First-principles data

[r²SCAN] Ba2Pd6BiP in Pmmn: volume = 23 Å³ per atom
[r²SCAN] Pb₂SnSSe₂ in Fmm2, #42: volume = 28 Å³ per atom
[r²SCAN] EuReO4 in Cmcm: nearest neighbours (Re–O) = 1.88 Å, nearest neighbours (Eu–O) = 2.40 Å
[AM05] Pb₃BiV₃O₁₂ in Cc, #9: theoretical least direct gap = 2.70 eV